Calculated properties

| Formula | Space group | System | Functional | Remark | Result |
|---|---|---|---|---|---|
| Ca3BN3 | P4/mmm, tetragonal | beryllium replacing boron, at the allowed chemical potentials that minimize its formation energy | r2SCAN with HSE06 band edges | - | formation energy (charge 0, Fermi level at VBM) 0.49 eV; formation energy (charge -1, Fermi level at VBM) 0.54 eV |
| TiV2Te6 | P-1 | - | r2SCAN+rVV10 | - | Ti 3d contribution to N(EF) in states per eV per Ti atom 0.31; V 3d contribution to N(EF) in states per eV per V atom 0.71; Te 5s contribution to N(EF) in states per eV per Te atom 0.003; Te 5p contribution to N(EF) in states per eV per Te atom 0.17 |
| Pt2Pd3Cu | P4/mmm, tetragonal | -0.8% strain applied along the [100] axis | PET-OMat-S (machine-learned potential) | - | cell volume per atom 14.8 A^3/atom |
| orthorhombic Ta3N5 | - | cobalt replacing tantalum, Wyckoff 4c, x = 0, y = 0.2, z = 0.25 | r2SCAN with HSE06 band edges | further charges may be stable | no-phonon line energy for electron trapping by the defect in charge state -1 1.29 eV; lattice reorganization energy λ (e⁻ capture, initial q = -1) 0.61 eV; avg. phonon energy (e⁻ capture at q = -1) 64 meV; lower limit of the Huang-Rhys parameter for electron capture at q = -1 9.4; classical barrier for nonradiative electron capture in the -1 charge state 0.19 eV; peak photon energy emitted if electron capture by the -1 charge state is radiative 0.68 eV |
| MnTa3V8N6 | Cm, monoclinic | - | DFT-r2SCAN | - | cell volume per atom 11.2 A^3/atom |
| Gd2CF2 | P-3m1, trigonal | - | DFT-r2SCAN | - | Vzz at the F nucleus 0.29 ×10²¹ V/m²; ηQ(F) 0.03 |
| LaSbTe | I4/mmm, tetragonal | - | r2SCAN+rVV10 | - | average Bader charge of La 1.64 e; average Bader charge of Sb -0.52 e; average Bader charge of Te -1.12 e |
| Mg8Rh2Bi3 | Cmmm, orthorhombic | - | DFT-r2SCAN | - | CIELAB lightness 79; CIE a* 0.00; CIE 1976 b* coordinate 5; C* value in CIELAB color space 5 |
| Ti4AgC3 | P63/mmc, hexagonal | - | DFT-r2SCAN | - | formation energy -0.78 eV atom⁻¹ |
| CrF2 | P21/c, monoclinic | - | r2SCAN+U and HSE06 | - | strongest infrared line wavenumber 485 1/cm; integrated molar absorption coefficient of the strongest IR band 274 km/mol; total intensity of the IR-active modes 734 km/mol; max. polar LO freq. 621 1/cm |
| As5Se8 | F-43m, cubic | - | Meep, on r2SCAN+rVV10 | - | WGP extinction ratio at 193 nm 10.6 dB; optical transmission through the wire-grid polarizer (WGP) at 193 nm 27 % |
| KLi2Bi3S6 | C2/m, monoclinic | - | DFT-r2SCAN | - | average Bader volume of K 19.0 Å³; average Bader volume of Li 4.4 Å³; average Bader volume of Bi 22.6 Å³; average Bader volume of S 32.5 Å³ |
| Sr4TiOsO8 | Cmmm, orthorhombic | - | DFT-r2SCAN | - | Curie temperature TC 132 K; mean-field ordering temperature 176 K; Curie-Weiss temperature θCW 176 K; magnon energy bandwidth 72 meV |
| Fm-3m MgO(100) on P4/nmm PrOBr(001) | - | - | r2SCAN+rVV10 | - | work of separation 0.290 J m-2; smallest cross-interface atomic separation 3.08 Å; interface dipole potential 0.199 eV |
| amorphous aluminum-nitrogen (50 at.% Al and 50 at.% N) | - | electrons trapped by the film itself | DFT-HSE06 | this method missed its lab check in oxides; a learned potential made the glass | 1σ site-to-site variation in the vertical trap level above EV, charge state change -1 to 0 0.28 eV; 1σ site-to-site variation in the vertical trap level above EV, charge state change -2 to -1 0.51 eV |
| SrMgNI | P-6m2 | - | PET-OMat-S (machine-learned potential) | - | VRH shear modulus G 20.79 GPa; E_VRH 54.70 GPa; stiffness matrix element C11 87.84 GPa; stiffness matrix element C12 45.99 GPa; stiffness matrix element C13 20.65 GPa; stiffness matrix element C33 95.75 GPa |
| Zn8S5Se2Te | P3m1, trigonal | - | DFT (LDA) | - | computed bandgap energy 0.22 eV |
| YPd2Zn | Pmma, orthorhombic | - | OFR2 | doubtful: it includes the strain energy of another functional's geometry | formation energy -0.66 eV atom⁻¹ |
| CaZn3O4 | Cm, monoclinic | - | DFT-r2SCAN | - | highest linear electro-optical (Pockels) coefficient 1.88 pm/V; maximum n³r 14.9 pm/V; maximum electro-optic figure of merit n³r/ε (ε along the field) 1.62 pm/V |
| SeBr2 | Fd-3m | - | r2SCAN+rVV10 | - | density of states at the Fermi energy 0.14 per eV per atom |
| NbV2S6 | C2/m, monoclinic | - | r2SCAN+SOC | - | magnetic polarization J (spin only) 0.18 T |
| LaZrIn6 | P4/mmm, tetragonal | - | DFT-r2SCAN | - | density of states at the Fermi energy 0.36 per eV per atom |
| Ca2NiPdNH | Pmmm | double counting: fixed, bands: pbesol, kelvin: 600 | PBEsol+DMFT at 600 K with a fixed double counting, paramagnetic | - | paramagnetic DMFT band gap 0.0 eV; DMFT mass enhancement 1.46; γ_DMFT per f.u. 7.7 mJ/(mol K²); DMFT long-time local moment along one axis in the paramagnetic state, maximum over sites 0.20 μ_B; largest unscreened (instantaneous) local moment along one axis within DMFT 1.03 μ_B |
| RuNbO4 | I41md | - | DFT-r2SCAN | - | shear modulus 100 GPa; Young's modulus (Y) 265 GPa; ν 0.32; ρ 6.39 g/cm^3; inverse volume compressibility 248 GPa; elastic anisotropy (universal index) 2.2 |